DFT results

According to HSE06, RbNaPdF6 (P312) has a theoretical least direct gap of 4.71 eV and a theoretical band gap with spin-orbit coupling of 4.64 eV.
According to HSE06, WC-type MoP (-1% biaxial strain in the (11-20) plane) has a density of states within about 0.2 eV of the Fermi level of 0.291 states/eV per atom, a mean Fermi velocity of 7.815 10⁵ m/s, an energy relative to the unstrained cell of 4.822 meV/atom and a mean in-plane stress, positive in tension of -5.475 GPa.
According to r2SCAN+rVV10, YLa5O6Te3 (Imm2, orthorhombic) has a net moment of 0.00 μB/atom.
According to r2SCAN, spinel ZnIn2O4 (Fd-3m) has a bulk modulus of 157 GPa.
At the r2SCAN+rVV10 level, ScCdTlTe3 (P2_1/m, monoclinic) shows an electrons per atom (filled shells, Tl 6s) of 1.9, a band centre from the valence band top (filled shells, Tl 6s) of -5.13 eV, an electrons per atom (filled shells, Tl 6p) of 1.1, an electrons per atom (filled shells, Cd 4d) of 10, a band centre from the valence band top (filled shells, Cd 4d) of -9.12 eV and an electrons per atom (filled shells, Sc 3d) of 1.7.
At the r2SCAN level, Ni2MnMo (I4/mmm, tetragonal) shows a shear modulus of 91.0 GPa, a Young's modulus of 236 GPa, a Poisson ratio of 0.30, a density of 9.09 g/cm³, a hydrostatic bulk modulus of 191 GPa and a universal anisotropy index of 1.8.
According to PBEsol, Pd4W (I4/m, tetragonal) has a volume of 14.5 Å³/atom.
At the r2SCAN level, Sr2Rh3ZnGa4 (P-4m2) shows an interband ε2 (0.5 eV) of 83, an interband ε2 (0.75 eV) of 68, an interband ε2 (1 eV) of 36, an interband ε2 (1.25 eV) of 25, an interband ε2 (1.5 eV) of 19 and an interband ε2 (2 eV) of 12.
At the r2SCAN level, PdCaSr2 (Cmcm, orthorhombic) shows a quadrupole coupling size (Ca) of 2.10 MHz, a highest NQR line (Ca) of 0.449 MHz, a field gradient Vzz (Pd) of -4.29 ×10²¹ V/m², a field gradient's asymmetry (Pd) of 0.73, a quadrupole coupling size (Pd) of 68.5 MHz and a highest NQR line (Pd) of 19.0 MHz.
At the HSE06 level, sulfur at the nitrogen position neighboring germanium at the aluminum position in wurtzite AlN (P6_3mc, hexagonal) (remark: shallow levels aren't counted) shows a highest stable charge of 2 e and a lowest stable charge of -2 e.
According to r2SCAN, for the best-conducting or the mean polarisation, Mo3ZrN4 (Pm-3m, cubic) (remark: above a zero of ε1 at 2.87 eV that is too damped to count) has an energy of the lowest plasmon for the best-conducting or the mean polarisation of 12.62 eV.
According to r2SCAN, RbMgH2F (P4/mmm) (+2.25% uniaxial strain along [110]) has an energy relative to the unstrained cell of 1.765 meV/atom and a uniaxial stress, positive in tension of 1.803 GPa.
At the r2SCAN level, a Zn3CaO4(0 1 0) slab (Cm, monoclinic) shows a surface energy of 0.77 J/m2.
At the r2SCAN level, CuPt-ordered Ga2PAs (R3m, rhombohedral) (+1% biaxial strain in the (0001) plane, other dimensions held) shows a mean distance to the nearest neighbour of 2.397 Å, a shortest distance from As to its first shell of neighbours of 2.441 Å and a longest distance from As to its first shell of neighbours of 2.459 Å.
At the HSE06 level, Ni4SnZr (F-43m, cubic) (at 2.5 GPa) shows a lowest optical phonon at the zone centre (negative if imaginary) of -103.4 cm⁻¹.
According to r2SCAN, In4PtSr (Pmma, orthorhombic) has a field gradient Vzz (Sr) of -4.03 ×10²¹ V/m², a field gradient's asymmetry (Sr) of 0.72, a quadrupole coupling size (Sr) of 29.7 MHz and a highest NQR line (Sr) of 4.74 MHz.
At the BLYP level, CdHgBeSe3 (Imm2, orthorhombic) shows a lowest optical phonon at the zone centre (negative if imaginary) of 26.18 cm⁻¹.
At the r2SCAN+rVV10 with HSE06 band edges level, P21/m HfSe3(001) on Ibam SiSe2(110) shows a valence offset (film less substrate) of 0.53 eV and a conduction offset (film less substrate) of -1.30 eV.
At the r2SCAN+rVV10 level, P-3m1 Ni2In3(10-10) deposited on Fm-3m rubidium telluride (111) shows a shortest distance across of 2.95 Å and an interface dipole of 2.48 eV.
At the r2SCAN+rVV10 level, a Pt2Mo(0 0 1) slab (Immm, orthorhombic) (16.5 Å film) (remark: doubtful: it includes the strain energy of another functional's geometry) shows a surface energy of 2.83 J/m2.
According to r2SCAN, AgCaP3O9 (P-1, triclinic) has a theoretical least direct gap slope with log volume of -0.95 eV and a hydrostatic bulk modulus of 62.2 GPa.
According to HSE06, Ti4LaCa3O12 (Pm, monoclinic) has a sizes of the largest moments within atomic spheres (Ti) of 0.19 μB.
At the r2SCAN level, GdK3F6 (P2_1/c, monoclinic) shows an elastic constant (C46) of -1.2 GPa.
According to MACE-MPA-0 (machine-learned potential), MnAl (P4/mmm) has a lowest optical phonon at the zone centre (negative if imaginary) of 260.8 cm⁻¹.
According to r2SCAN with HSE06 band edges, aluminum at the silicon position in barylite-1O (Be2BaSi2O7) (in the growth that favours it most) has a formation energy with Fermi level at valence band top (charge +1) of 1.58 eV, a formation energy with Fermi level at valence band top (charge 0) of 2.03 eV and a formation energy with Fermi level at valence band top (charge -1) of 3.59 eV.
At the r2SCAN level, SrY3Al8 (P3m1) shows a field gradient Vzz (Sr) of -0.61 ×10²¹ V/m², a field gradient's asymmetry (Sr) of 0.00, a quadrupole coupling size (Sr) of 4.51 MHz and a highest NQR line (Sr) of 0.752 MHz.
According to r2SCAN with HSE06 band edges, an erbium/zinc oxide (10-10) Schottky junction (remark: this method failed its lab check; 4f levels left out) has a hole barrier of 2.29 eV.
At the r2SCAN level, ZnAu2Pd5 (I4/mmm, tetragonal) shows a bulk modulus of 173 GPa.
At the HSE06+SOC level, free carriers (electrons) in Zn2CdSe3 (Cc, monoclinic) shows a Seebeck coefficient at 600 K (doping 1e+18 per cm³) of -322 μV/K, a Seebeck coefficient at 600 K (doping 1e+19 per cm³) of -145 μV/K and a Seebeck coefficient at 600 K (doping 1e+20 per cm³) of -43 μV/K.
At the r2SCAN level, PdMn3 (R-3m, rhombohedral) shows a bulk modulus of 104 GPa.
According to r2SCAN, Zn2CuSr2 (C2/m, monoclinic) (remark: metallic, and in good metals electrons carry most of the heat) has a bulk over shear modulus of 2.39, a longitudinal sound speed of 3.38 km/s, a transverse sound speed of 1.75 km/s, a mean sound speed of 1.96 km/s, a Debye temperature of 196 K and a minimum lattice thermal conductivity of 0.43 W/(m K).
At the r2SCAN level, Fe4Ca3P4 (I-43m, cubic) shows a field gradient Vzz (Ca) of -5.22 ×10²¹ V/m², a field gradient's asymmetry (Ca) of 0.00, a quadrupole coupling size (Ca) of 5.15 MHz, a highest NQR line (Ca) of 1.10 MHz, a field gradient Vzz (Fe) of -1.84 ×10²¹ V/m² and a field gradient's asymmetry (Fe) of 0.00.